DFT results

[PBEsol+DMFT] HfNbZn2 (Fm-3m): largest long-lived d-shell local moment in the paramagnetic state = 0.335 μ_B, largest instantaneous d-shell magnetic moment = 1.804 μ_B, effective mass enhancement = 1.152
[PET-OMAD-S (machine-learned potential)] Pb3Hg3SeTe2S3 (Cm): speed of sound (shear waves, polycrystal) = 0.887 km/s, elastic-constant Debye temperature TD = 96.46 K
[rSCAN] CoNiCu (P3m1), 8 GPa: mean density of states in a window of roughly ±0.2 eV centred on EF = 0.917 states/eV per atom, average vF = 3.512 10⁵ m/s, spin polarization around the Fermi energy = -69.39 %, largest atomic spin magnetic moment = 1.916 μ_B
[GGA-PBEsol] Ga2SbAs (P3m1), 3/3 superlattice: mean atomic volume = 25.6 Å3/atom